r2SCAN meta-GGA run on Y₂AuSi₃ in Fmmm finished: electrons per atom (filled shells, Y 4d) = 2.2, band centre from the Fermi level (filled shells, Y 4d) = -2.74 eV, electrons per atom (filled shells, Au 5d) = 9.5, band centre from the Fermi level (filled shells, Au 5d) = -6.31 eV, electrons per atom (filled shells, Si 3p) = 3.1, band centre from the Fermi level (filled shells, Si 3p) = -4.14 eV